compound	symmetry	method	result
chalcopyrite silver aluminum selenide	I-42d	DFT-PBEsol	volume of the conventional unit cell (Z = 4) 385.2 Å³
cubic In2Ni	Fm-3m	DFT-r2SCAN	volume of the conventional unit cell (Z = 4) 234.3 Å³
orthorhombic Os2RuRe2	Ama2	DFT-r2SCAN	volume of the conventional unit cell (Z = 4) 283.0 Å³
rutile-type ruthenium dioxide	-	MACE-MPA-0 (machine-learned potential)	volume of the conventional unit cell (6 atoms) 65.83 Å³